Computed values

DFT (r2SCAN) predicts that AgCd2AlO4 (I-42m) has a Bader volume averaged over Ag sites of 19.9 Å3, a Bader volume averaged over Cd sites of 16.3 Å3, a Bader volume averaged over Al sites of 3.6 Å3 and a Bader volume averaged over O sites of 14.6 Å3.
DFT (r2SCAN) gives BiHf2As (P6_3/mmc) a density of states at the Fermi level with spin-orbit coupling of 0.22 per eV per atom.
DFT (r2SCAN) gives Rh3NiB2 (Ibam) a magnetic moment of 0.00 μB/atom.
r2SCAN+rVV10 predicts that non-crystalline gallium-arsenic-tellurium (6 at.% Ga, 36 at.% As and 58 at.% Te) (remark: a learned potential made the glass; its conductivities tend to be high) has a minimum thermal conductivity κ_min at 300 K from the Cahill model of 0.26 W/(m·K), a glass-limit thermal conductivity from Cahill's formula for T ≫ Θ_D of 0.26 W/(m·K), a compressional wave velocity of 2.30 km/s and a transverse speed of sound of 1.24 km/s.
G0W0@r2SCAN predicts that VAlO3 (R-3) (start: r²SCAN) has a fundamental gap from single-shot GW on top of r²SCAN of 2.06 eV, a minimum spin-conserving direct band gap (r2SCAN+G0W0) of 2.19 eV, an exchange splitting of the conduction band minimum from G0W0 on top of r2SCAN of 0.00 eV and a valence band edge spin splitting (G0W0 on r2SCAN) of 0.00 eV.
DFT (r2SCAN) predicts that Ga7PtCa2 (P-4m2) has a density of 6.59 g/cm3.
r2SCAN+rVV10 gives EuCsAsS3 (P2_1/c) a ratio of bulk to shear moduli (K/G) of 2.09, a longitudinal sound velocity of 3.08 km/s, a transverse acoustic velocity of 1.67 km/s, an average sound speed v_avg of 1.86 km/s, a characteristic Debye temperature Θ of 183 K and a lower limit of lattice thermal conductivity of 0.39 W/(m·K).
DFT (PBEsol) gives Si4C3Ge (Pm) (strained +3.6% in shear between [100] and [010]) a mean distance to the closest neighbouring atom of 1.948 Å, a shortest bond length from Ge to its first coordination sphere of 2.245 Å and a maximum first-shell Ge–neighbour separation r_max of 2.282 Å.
DFT (r2SCAN) predicts that Sn2La4Ca2AsN (I4/mmm) has a lowest zone-center optical phonon frequency (negative if imaginary) of -36.17 cm^-1.
DFT (r2SCAN) predicts that LaSc2Pd4Al (R-3m) has an average Bader charge of La of 1.49 e, an average Bader charge of Sc of 1.57 e, an average Bader charge of Pd of -1.52 e and an average Bader charge of Al of 1.44 e.
DFT (r2SCAN) gives PZT 50/50 (Cm) (remark: signs depend on the cell's orientation) a d13 (SHG) of -9.69 pm/V, a d11 (SHG) of -8.54 pm/V, a d12 (SHG) of 3.31 pm/V, a d32 (SHG) of 2.02 pm/V, a d33 (SHG) of 1.21 pm/V and a d31 (SHG) of -0.27 pm/V.
DFT (r2SCAN) predicts that Ga2In3Au8 (C2/m) has a Bader volume averaged over Au sites of 22.1 Å3, a Bader volume averaged over In sites of 18.9 Å3 and a Bader volume averaged over Ga sites of 13.2 Å3.
DFT (r2SCAN) gives CdCu2GeS2Te2 (P1) a relative energy vs. Fmm2 ordering of 16.84 meV per atom.
r2SCAN+rVV10 predicts that UGeI6 (C2/m) has a ΔH_f of -0.75 eV atom⁻¹.
hybrid DFT (HSE06) gives VTiC (R-3m) a density of states within about 0.2 eV of the Fermi energy of 0.435 states/eV per atom.
MS1 gives InZr3 (P6_3/mmc) a calculated E_gap of 0.00 eV.
TM predicts that GaMg2PN4 (Pmn2_1) (remark: doubtful: the cell isn't fully relaxed) has an atomic volume of 11.0 Å^3/atom.
DFT (PBEsol) predicts that the (110) surface of Nb8Ni (I4/mmm) (6.8 Å film) has a density of states within about 0.2 eV of the Fermi energy of 1.161 states/eV per atom.
r2SCAN, quasi-harmonic to first order gives rock salt quicklime (Fm-3m) a r²SCAN orientation-averaged coefficient of linear thermal expansion at 300 K of 11.57 ppm/°C, a mean linear CTE (300–1000 K, r2SCAN) of 13.0 ppm/°C, a r2SCAN-calculated mean Grüneisen constant at 300 K of 1.57 and an α_V B_T (300 K, r²SCAN) of 3.94 MPa/K. When it is measured, the linear thermal expansion coefficient is 13 10⁻⁶/K (ceramic, 293 to 1273 K) and the Grüneisen parameter is 1.19.
r2SCAN+rVV10 gives TlAgGeBr4 (P21/m) a Tl 6s orbital occupancy per atom of 2.0, a thallium 6s band centre (filled states only, valence band top at zero) of -3.84 eV, a Tl 6p orbital occupancy per atom of 0.8, an Ag 4d orbital occupancy per atom of 9.9, a silver 4d band centre (filled states only, valence band top at zero) of -2.47 eV and a Ge 4s orbital occupancy per atom of 1.9.
r2SCAN+rVV10 predicts that AlSb(110) on a SnO2(110) substrate has a work of interfacial separation of 1.27 J/m2, a closest atomic contact across the interface of 1.78 Å and a potential step due to the interface dipole of -1.47 eV.
DFT (r2SCAN) gives Ti6C3O2N (C2/m) an atomic volume of 9.9 Å^3/atom.
MACE-MPA-0 (machine-learned potential) predicts that AuAg2MnS4 (I-42m) (-0.5% equibiaxial strain in (001)) has a lowest zone-center optical phonon frequency (negative if imaginary) of 23.26 cm^-1.
DFT (r2SCAN) predicts that GdRu2 (P63/mmc) has an ω_p of 3.80 eV, an RMS Fermi velocity of 3.23 ×10⁵ m/s, a ρλ of 11.7 ×10⁻¹⁶ Ω m², a min. plasma freq. of 3.71 eV, a maximum plasma frequency of 3.85 eV and a best-axis ρλ of 11.6 ×10⁻¹⁶ Ω m².
DFT (r2SCAN) gives Al3RhTa2 (P6_3/mmc) a C_abs/V of a small sphere in water (400–700 nm) of 14 μm²/μm³ and a C_abs/V of a small sphere in water (700–1350 nm) of 4.7 μm²/μm³.
DFT (PBEsol) gives GaCuLa (C2/m) a lowest zone-center optical phonon frequency (negative if imaginary) of 61.73 cm^-1, an electron-phonon interaction constant lambda of 0.731 and a mean free path of electrons at 300 K of 2.560 nm.
DFT (r2SCAN) gives Y2Au3In5 (Cmc21) a ΔH_f of -0.61 eV atom⁻¹.
DFT (r2SCAN) predicts that Al8Co4Hf (I4/mmm) has a ρλ along the worst axis of 18.2 ×10⁻¹⁶ Ω m².
SCAN gives YNa2KBr3Cl3 (P1) (remark: doubtful: it includes the strain energy of another functional's geometry) an excess enthalpy over a mechanical mixture of R3 KNa2YCl6 and R3 KNa2YBr6 of 1.841 meV per atom.
DFT (r2SCAN) gives Mg2In6Sn (C2/m) an ε″ (interband, 3 eV) of 5.8 and an ε″ (interband, 5 eV) of 1.3.
hybrid DFT (HSE06) predicts that Zn2Au2Pd (R-3m) (remark: without LO-TO splitting) has a highest optical phonon frequency at Γ of 175 cm^-1.
r2SCAN+U and HSE06 predicts that TaMnO3F (P-1) has an electronic dielectric constant of 3.54, an ε_ion of 14.0, an index of refraction of 1.88, a linear birefringence of 0.113, a sub-bandgap reflectance of 0.094 and a clamped-ion polarisability of 8.49 Å³ per formula unit.